r2SCAN+rVV10 predicts that C12H12BrP (C2/m) has an average atomic basin volume of carbon from Bader analysis of 11.8 Å3, an average atomic basin volume of hydrogen from Bader analysis of 6.9 Å3, an average atomic basin volume of phosphorus from Bader analysis of 7.5 Å3 and an average atomic basin volume of bromine from Bader analysis of 41.6 Å3.

GGA-PBEsol predicts that Y2In2GaN5 (R-3m) (-2.25% biaxial strain in the (10-10) plane) (remark: without LO-TO splitting) has a top zone-centre optical mode of 597 cm⁻¹.